DFT (r2SCAN) run on Y3InN2 (P63/mmc) finished: mass density = 5.98 g/cm³, ΔE vs. competing phases = 49 meV per atom, cohesion energy = 5.53 eV atom⁻¹, electronic density of states at the Fermi level N(E_F) = 0.32 per eV per atom
DFT (PBEsol) run on LiTh2N3 (Immm) finished: mass density = 10.05 g/cm³, ΔE vs. competing phases = 55 meV per atom, electronic density of states at the Fermi level N(E_F) = 0.10 per eV per atom
r2SCAN+rVV10 run on MgGeTe2 (No. 166) finished: mass density = 5.52 g/cm³, cohesion energy = 3.19 eV atom⁻¹
DFT (r2SCAN) run on thorium vanadium nitride Th2VN3 (No. 71) finished: mass density = 10.41 g/cm³, ΔE vs. competing phases = -51 meV per atom, cohesion energy = 6.84 eV atom⁻¹, electronic density of states at the Fermi level N(E_F) = 0.19 per eV per atom
revTPSS run on NiCu2Al3 intermetallic (No. 164) finished: mass density = 5.95 g/cm³, electronic density of states at the Fermi level N(E_F) = 0.19 per eV per atom
r2SCAN+rVV10 run on a-Si0.87Sr0.13O1.87 (remark: a learned potential made the glass) finished: ρ = 2.601 g/cm³, E = 64.370 GPa, average number of nearest neighbors per cation = 4.298, average bond distance = 1.812 Å, formation energy = -3.018 eV atom⁻¹
r2SCAN+rVV10 run on CsW2O6F (No. 5) finished: mass density = 6.45 g/cm³, cohesion energy = 6.07 eV atom⁻¹
r2SCAN+rVV10 run on Fe3Co2Rh (P-3m1) finished: mass density = 8.92 g/cm³, ΔE vs. competing phases = 26 meV per atom, cohesion energy = 5.29 eV atom⁻¹, electronic density of states at the Fermi level N(E_F) = 0.52 per eV per atom
r2SCAN+rVV10 run on a-Zn0.41Ga0.32In0.27O1.29 (remark: a learned potential made the glass) finished: ρ = 5.82 g/cm³
DFT (r2SCAN) run on Ti3SiN2 (No. 194) finished: mass density = 4.89 g/cm³, ΔE vs. competing phases = 42 meV per atom, cohesion energy = 6.23 eV atom⁻¹, electronic density of states at the Fermi level N(E_F) = 0.39 per eV per atom
DFT (r2SCAN) run on MgHf2O5 (Pnma), no spin finished: mass density = 7.66 g/cm³, cohesion energy = 7.11 eV atom⁻¹
DFT (r2SCAN) run on Th3AsN3 (R3m) finished: mass density = 9.85 g/cm³, ΔE vs. competing phases = -6 meV per atom, cohesion energy = 6.83 eV atom⁻¹
DFT (r2SCAN) run on BaSiI (No. 25) finished: mass density = 3.87 g/cm³, cohesion energy = 3.83 eV atom⁻¹
DFT (r2SCAN) run on Li2BiIO5 (P1) finished: mass density = 5.99 g/cm³, ΔE vs. competing phases = 66 meV per atom, cohesion energy = 3.59 eV atom⁻¹
DFT (r2SCAN) run on Sc5Te (P4/mmm) finished: mass density = 4.05 g/cm³
DFT (r2SCAN) run on LiSbF6 (No. 148) finished: mass density = 3.96 g/cm³, ΔE vs. competing phases = -151 meV per atom, cohesion energy = 3.92 eV atom⁻¹
r2SCAN+rVV10 run on La2(Te2O4)(SO4)2 (No. 14) finished: mass density = 5.03 g/cm³, ΔE vs. competing phases = 22 meV per atom, cohesion energy = 5.14 eV atom⁻¹
DFT (r2SCAN) run on Na3Li29Cu10Al22 intermetallic (No. 217) finished: mass density = 2.60 g/cm³, ΔE vs. competing phases = 69 meV per atom, cohesion energy = 2.75 eV atom⁻¹, electronic density of states at the Fermi level N(E_F) = 0.30 per eV per atom
DFT (r2SCAN) run on amorphous Co73Nb16Si11 (remark: a learned potential made the glass) finished: ρ = 8.44 g/cm³
r2SCAN+rVV10 run on KCu2Se2 (I4/mmm) finished: mass density = 5.15 g/cm³, ΔE vs. competing phases = -28 meV per atom, cohesion energy = 3.56 eV atom⁻¹, electronic density of states at the Fermi level N(E_F) = 0.50 per eV per atom
r2SCAN+U run on CsCr(SO4)2 (No. 12) finished: mass density = 3.46 g/cm³, ΔE vs. competing phases = -44 meV per atom
r2SCAN+rVV10 run on SrAs2O4 (No. 5) (remark: elastically unstable) finished: mass density = 4.08 g/cm³
r2SCAN+rVV10 run on a-As0.15Te0.34Se0.51 (remark: a learned potential made the glass) finished: ρ = 4.89 g/cm³
rev-vdW-DF2 run on Nd2Cu2Hg intermetallic (No. 65) finished: mass density = 9.10 g/cm³, ΔE vs. competing phases = 1 meV per atom, electronic density of states at the Fermi level N(E_F) = 0.84 per eV per atom
DFT (r2SCAN) run on Al3P2As (No. 15) finished: mass density = 3.606 g/cm³, average nearest-neighbor distance = 2.511 Å, lattice parameter along the a axis = 6.292 Å, b lattice parameter = 10.85 Å, unit cell dimension c = 6.241 Å, lattice parameter β (conventional cell) = 109.7 degrees
DFT (r2SCAN) run on zirconium rhodium germanide Zr4Rh7Ge6 (No. 229) finished: mass density = 9.32 g/cm³, ΔE vs. competing phases = -31 meV per atom, cohesion energy = 5.86 eV atom⁻¹, electronic density of states at the Fermi level N(E_F) = 0.31 per eV per atom
DFT (r2SCAN) run on Ca3AsBr3 (Pm-3m) finished: mass density = 3.47 g/cm³, ΔE vs. competing phases = 6 meV per atom, cohesion energy = 3.92 eV atom⁻¹
r2SCAN+rVV10 run on a-Al0.92Si0.08O1.54 (remark: a learned potential made the glass) finished: ρ = 3.189 g/cm³, E = 163.753 GPa, average number of nearest neighbors per cation = 4.617, average bond distance = 1.805 Å, formation energy = -3.201 eV atom⁻¹
DFT (r2SCAN) run on Ti2Mo2GeC3 (No. 194) finished: mass density = 7.16 g/cm³, cohesion energy = 6.48 eV atom⁻¹, electronic density of states at the Fermi level N(E_F) = 0.443 per eV per atom
DFT (r2SCAN) run on lanthanum yttrium magnesium oxide LaYMgO4 (No. 19) finished: mass density = 5.59 g/cm³, cohesion energy = 6.48 eV atom⁻¹
r2SCAN+rVV10 run on a-Hf0.59Nb0.23Al0.18O2.025 (remark: a learned potential made the glass) finished: ρ = 7.49 g/cm³
DFT (r2SCAN) run on TiV2Pt intermetallic (No. 131) finished: mass density = 9.95 g/cm³, ΔE vs. competing phases = 16 meV per atom, cohesion energy = 5.49 eV atom⁻¹, electronic density of states at the Fermi level N(E_F) = 0.73 per eV per atom